Calculated properties

Mg3MnTe4 (space group P-4m2, #115); PBEsol, on the structure from r2SCAN; electronic part of the relative permittivity from the PBEsol functional: 6.34